First-principles data

rubidium potassium palladium chloride (RbKPdCl4) (space group Pmmm) | AM05 | formation energy -1.50 eV/atom
barium mercury neptunium sulfide (Ba2HgNpS6) (space group P2_1/c) | r2SCAN+rVV10 | formation energy -1.54 eV/atom